DFT results

GaAlSb2 (P3m1, No. 156) by PET-OMat-S (machine-learned potential) → unit-cell volume 361.8 Å³, number of atoms in the cell 12
Ag2HfBr6 (P-31m, No. 162) by vdW-DF2 → unit-cell volume (9 atoms) 292.3 Å³
Au13Ga2 (P31m) by r2SCAN → unit cell volume 260.1 Å³, number of formula units Z 1
CsCoAlF6 (Imma, No. 74) by PBE+U → conventional cell volume (Z = 4) 546.5 Å³
Mn2CoGa (Imm2) by r2SCAN → unit cell volume (Z = 2) 105.2 Å³, volume per atom 13.15 Å³
AgGaO2 (I-42d, No. 122) by MACE-MPA-0 (machine-learned potential) → unit cell volume 227.6 Å³, number of formula units Z 4
CsCu2PuCl8 (P-3m1) by r2SCAN+rVV10 → unit cell volume 379.0 Å³, number of formula units Z 1
Ba4Zr27InPb4 (P4/mmm, No. 123) by r2SCAN → unit cell volume 969.1 Å³, number of formula units Z 1
rhombohedral EuOF by HSE06 → cell volume V (hexagonal axes, 18 atoms) 252.0 Å³
HgCdO2 (C2/m, No. 12) by r2SCANh → volume of the conventional unit cell 128.7 Å³, number of formula units Z 2
FeCo4Pd3 (I4/mmm, No. 139) by SOGGA → conventional cell volume (Z = 2) 194.0 Å³, volume per atom 12.12 Å³
ZrTiWSi6 (P2, No. 3) by PBEsol → unit cell volume (9 atoms) 129.4 Å³, volume per atom 14.38 Å³
TiAu2Cu (P4/mmm, No. 123) by PET-OMat-S (machine-learned potential) → unit cell volume 64.24 Å³, number of atoms in the cell 4
Ir2ZnSi (Fm-3m, No. 225) by r2SCAN → conventional cell volume 209.6 Å³, number of atoms in the cell 16
Na2MgI4 (Cmmm, No. 65) by r2SCAN → cell volume V (14 atoms) 507.1 Å³, volume per atom 36.22 Å³
Co2NbSi2 (I4/mmm, No. 139) by HSE12s → unit cell volume (Z = 2) 122.5 Å³